First-principles data

Within r2SCAN, MgRu2Sb (Fm-3m) is found to have a unit-cell volume (Z = 4) of 244.3 Å³. niobium molybdenum titanium silicide (NbMoTi<sub>2</sub>Si<sub>4</sub>) (Pmm2, No. 25) was studied in PET-MAD-S 1.6 (machine-learned potential) (remark: doubtful: it relaxed to a cell whose proportions differ from the given one's by over 8%), where its conventional cell volume (Z = 1) equals 119.1 Å³. intermetallic Y<sub>2</sub>Pd<sub>5</sub>Au<sub>5</sub> (C2/m, No. 12) was studied in r2SCAN, where its cell volume V equals 422.6 Å³ and its number of formula units Z equals 2. Cu3Au-type La<sub>3</sub>In was studied in PET-OMat-S (machine-learned potential), where its volume of the unit cell equals 130.6 Å³ and its number of formula units Z equals 1. Within r2SCAN, hexagonal Ag2O (P-3m1) is found to have a volume of the unit cell (3 atoms) of 42.61 Å³. Within HSE06, Ag<sub>2</sub>CuAsS<sub>4</sub> (C2, No. 5) is found to have a volume of the conventional unit cell (64 atoms) of 1359 Å³. Within rigid-ion Morse (force field), GeZrO<sub>4</sub> (P-4m2, No. 115) is found to have a unit cell volume of 65.35 Å³ and a number of atoms in the cell of 6. CsRbPb<sub>2</sub>STe<sub>2</sub> (Cm, No. 8) was studied in PBEsol, where its conventional cell volume (14 atoms) equals 581.3 Å³.